{"formula": "1T-PtS2", "xc": "LDA", "remark": "doubtful: it relaxed to a cell whose proportions differ from the given one's by over 8%", "volume of the unit cell [Å³]": 50.16, "number of atoms in the cell": 3}
{"formula": "Zr2WB6", "sg": "P6/mmm", "xc": "r2SCAN", "unit cell volume [Å³]": 87.39, "number of atoms in the cell": 9}